Simulation summary

## rhombohedral Sc$_{2}$GeS in R-3m, No. 166
DFT (LDA) results
unit cell volume (hexagonal axes, Z = 3): 216.2 Å³

## tetragonal PmAgCr$_{2}$O$_{8}$ in I-4m2, No. 119
DFT (r2SCAN) results
unit cell volume: 335.3 Å³
number of atoms in the cell: 24

## hexagonal AgYZn$_{4}$ in P6/mmm, No. 191
hybrid DFT (HSE06) results
unit cell volume: 108.4 Å³
number of formula units Z: 1
volume per atom: 18.06 Å³

## A15 V3Ir in Pm-3n
DFT (r2SCAN) results
unit cell volume (8 atoms): 107.6 Å³

## monoclinic BiMg$_{2}$O$_{4}$ in C2/m, No. 12
DFT (r2SCAN) results
unit cell volume (Z = 2): 198.8 Å³

## hexagonal ZrNiCuAl in P-6m2, No. 187
r²SCAN+SOC results
unit cell volume (8 atoms): 119.0 Å³

## In3GaAl2N6 in P3m1
DFT-PBEsol results
unit cell volume: 156.9 Å³
number of atoms in the cell: 12
volume per atom: 13.08 Å³

## rhombohedral perovskite lanthanum chromite
DFT (r2SCAN) results
unit cell volume (hexagonal axes): 351.3 Å³
number of atoms in the cell: 30
volume per atom: 11.71 Å³

## PbSrGe2O6 in P4/mmm
SevenNet-0 (machine-learned potential) results
unit cell volume: 116.7 Å³
number of formula units Z: 1

## cubic CdMnCr$_{4}$Se$_{8}$ in F-43m, No. 216
DFT (r2SCAN) results
unit cell volume: 1238 Å³
number of atoms in the cell: 56

## tetragonal PbSnTeSe in P4/mmm, No. 123
DFT-PBEsol results
unit cell volume: 119.7 Å³
number of atoms in the cell: 4

## cubic CuCoZnGa in F-43m, No. 216
DFT (r2SCAN) results
unit cell volume: 198.4 Å³
number of atoms in the cell: 16

## tetragonal Cs$_{2}$InSnBr$_{6}$ in P4/mmm, No. 123
r²SCAN+rVV10 results
unit cell volume (20 atoms): 753.2 Å³
volume per atom: 37.66 Å³

## trigonal InGa$_{2}$PAs$_{2}$ in P3m1, No. 156
PET-OMat-S (machine-learned potential) results
unit cell volume (6 atoms): 148.4 Å³
volume per atom: 24.73 Å³

## orthorhombic Zr$_{2}$Nb$_{2}$BiSb in Cmcm, No. 63
hybrid DFT (HSE06) results
unit cell volume (24 atoms): 514.6 Å³

## hexagonal BiPO$_{4}$ in P3$_{1}$21, No. 152
DFT (r2SCAN) results
unit cell volume (Z = 3): 275.0 Å³